Calculated properties

La$_{2}$Pt$_{3}$Si [P2$_{1}$/m] by anisotropic Eliashberg theory in r2SCAN => anisotropic Eliashberg T$_{c}$ (r2SCAN) 2.2 K
Ti$_{2}$Nb$_{2}$In [P4/nmm] by anisotropic Eliashberg theory in r2SCAN => anisotropic Eliashberg T$_{c}$ (r2SCAN) 7.9 K